First-principles data

With r2SCAN+SOC, we obtain for hole carriers in Ba2Mg(BO3)2 [No. 166] a Seebeck coefficient α for a doping density of 1e+18/cm³ at 900 K of 735 μV K⁻¹, a Seebeck coefficient α for a doping density of 1e+19/cm³ at 900 K of 537 μV K⁻¹, a Seebeck coefficient α for a doping density of 1e+20/cm³ at 900 K of 341 μV K⁻¹ and a Seebeck coefficient α for a doping density of 1e+21/cm³ at 900 K of 165 μV K⁻¹.
Calculations on conduction-band electrons in Sr2ZnGe2OS6 [No. 113] with r2SCAN+SOC yield a Seebeck coefficient α for a doping density of 1e+18/cm³ at 900 K of -540 μV K⁻¹, a Seebeck coefficient α for a doping density of 1e+19/cm³ at 900 K of -346 μV K⁻¹, a Seebeck coefficient α for a doping density of 1e+20/cm³ at 900 K of -184 μV K⁻¹ and a Seebeck coefficient α for a doping density of 1e+21/cm³ at 900 K of -70 μV K⁻¹.
Calculations on hole carriers in bismuth scandate [No. 62] with r2SCAN+SOC yield a Seebeck coefficient α for a doping density of 1e+18/cm³ at 900 K of 809 μV K⁻¹, a Seebeck coefficient α for a doping density of 1e+19/cm³ at 900 K of 611 μV K⁻¹, a Seebeck coefficient α for a doping density of 1e+20/cm³ at 900 K of 412 μV K⁻¹ and a Seebeck coefficient α for a doping density of 1e+21/cm³ at 900 K of 215 μV K⁻¹.
With r2SCAN+SOC, we obtain for hole carriers in sodium yttrium titanium oxide NaYTiO4 [No. 57] a Seebeck coefficient α for a doping density of 1e+18/cm³ at 900 K of 836 μV K⁻¹, a Seebeck coefficient α for a doping density of 1e+19/cm³ at 900 K of 638 μV K⁻¹, a Seebeck coefficient α for a doping density of 1e+20/cm³ at 900 K of 442 μV K⁻¹ and a Seebeck coefficient α for a doping density of 1e+21/cm³ at 900 K of 259 μV K⁻¹.